DFT results

Formula  Symmetry  Case  Theory  Atomic volume [A^3/atom]
SnGe5Si2  Pmm2  -  PET-OMat-S (machine-learned potential)  24.3
FeGaMoO6  P-6m2  -  r2SCAN+U  13.3
MgCN2  R-3m, rhombohedral  -  LDA  10.6
YTiWIr2  I-4m2, tetragonal  -  MS-B86bl  19.2
Ag2AlBS4  I-4, tetragonal  -  r2SCAN  18.6
TiWC2  I41/amd, tetragonal  -  r2SCAN  10.1
NbAu  P4/mmm, tetragonal  -  LDA  16.6
CrPd5Ag2  I4/mmm  -  r2SCAN  15.4
In2Si0.5Ge1.5O7  C2/m, monoclinic  random alloy  r2SCAN  12.7
Ni6GeSb  P4/mmm, tetragonal  -  r2SCAN  11.8
CsLu(AsO4)F  Pna21  -  HSEsol  18.2
RhCuTe4  P2/m, monoclinic  -  MACE-MPA-0 (machine-learned potential)  25.9